Simulation summary

crystal  space group  system  functional  result
Al1 Cu1  P2₁/m, monoclinic  (110) surface, Al-terminated, with Al and 2 Cu beneath  DFT (r2SCAN)  shift of the outer Al atoms toward the vacuum, relative to the slab midplane -0.30 Å
cubic LaH₂(110)/cubic TiC(100) stack  -  -  r²SCAN+rVV10  work of separation W_sep 1.33 J/m²; minimum distance across the interface d_min 2.57 Å; ΔΦ (LaH₂ relative to TiC) -2.86 eV
Ba4 O1 Sb2  P2₁/m, monoclinic  -  r²SCAN+rVV10  CBM effective mass 0.55 m0
C₂₆H₂₂O₂N₆S₁₆  P1̄, triclinic  gap: HSE06, wavelength: 589, thickness: 500  an independent-particle absorption spectrum (r²SCAN, shifted to HSE06's gap)  computed optical absorption edge minus bandgap 1.86 eV; index of refraction n for 589 nm light 2.05; Δn(589 nm) 0.646